Calculated properties

Ga₃LaMn (space group I4̄m2)
functional: r²SCAN
conventional cell volume (Z = 2): 200.2 Å³

BaC₂ (space group R3̄m)
functional: r²SCAN
unit-cell volume (hexagonal axes): 176.8 Å³
number of formula units Z: 3
volume per atom: 19.65 Å³

Li6NBr3 (space group C2/m)
functional: LDA
volume of the conventional unit cell: 339.4 Å³
number of atoms in the cell: 20

Mg4Zn3O7 (space group R3m)
functional: rigid-ion Morse (force field)
unit cell volume (hexagonal axes): 391.5 Å³
number of atoms in the cell: 42
volume per atom: 9.321 Å³

CsCl-type AgLi
functional: GGA-PBEsol
unit cell volume: 30.33 Å³
number of atoms in the cell: 2
volume per atom: 15.16 Å³

Cr₂Ge₂Sc (space group I4/mmm)
functional: SOGGA
cell volume V: 154.6 Å³
number of atoms in the cell: 10
volume per atom: 15.46 Å³

Al₂O₅Si (space group Cmcm)
functional: GGA-PBEsol
unit cell volume: 297.2 Å³
number of atoms in the cell: 32

O₂Pb (space group I4₁/amd)
functional: LDA
unit cell volume: 196.4 Å³
number of formula units Z: 4

NaPbIn2Br6 (space group R3)
functional: r2SCAN+rVV10
volume of the unit cell (hexagonal axes): 1018 Å³
number of atoms in the cell: 30

Au₅NbV₄ (space group P4/mmm)
functional: r²SCAN
cell volume (Z = 1): 156.5 Å³

AsCd₂I (space group R3̄m)
functional: PET-OMat-S (machine-learned potential)
cell volume (hexagonal axes): 335.9 Å³
number of atoms in the cell: 12

karrooite (MgTi2O5) (space group Cmcm)
functional: MS2
cell volume (32 atoms): 362.6 Å³

RuAl2 (space group I4/mmm)
functional: AM05
unit cell volume: 81.82 Å³
number of formula units Z: 2

monoclinic Lu₂O₃
functional: r²SCAN
cell volume: 385.5 Å³
number of atoms in the cell: 30

AsNaPd (space group I4/mmm)
functional: r²SCAN
unit cell volume: 244.0 Å³
number of atoms in the cell: 12
volume per atom: 20.33 Å³

Mn₅O₁₃Sr₅ (space group P4/m)
functional: r2SCAN+U
volume of the unit cell: 284.5 Å³
number of formula units Z: 1
volume per atom: 12.37 Å³

Br₅CsRb₄ (space group Cmcm)
functional: r²SCAN
cell volume: 1774 Å³
number of formula units Z: 4

La₃NiPt₃ (space group Imm2)
functional: r²SCAN
unit-cell volume (Z = 2): 329.9 Å³
volume per atom: 23.56 Å³

Al₂NbZn (space group I4/mmm)
functional: r²SCAN
cell volume (Z = 4): 246.4 Å³

AgCo₂Hf₂ (space group P4/mbm)
functional: LDA
unit cell volume (10 atoms): 149.5 Å³

CaRh (space group Pm3̄m)
functional: r²SCAN
unit cell volume: 39.00 Å³
number of formula units Z: 1

Li₂NbO₆Ta (space group R3)
functional: PET-MAD-S 1.6 (machine-learned potential)
conventional cell volume (hexagonal axes): 315.0 Å³
number of formula units Z: 3
volume per atom: 10.50 Å³

Ca3PSb (space group Pmm2)
functional: GGA-PBE
unit cell volume (5 atoms): 175.0 Å³

S₂Sn (space group Fd3̄m)
functional: PBE+D3(BJ)
volume of the unit cell (48 atoms): 1112 Å³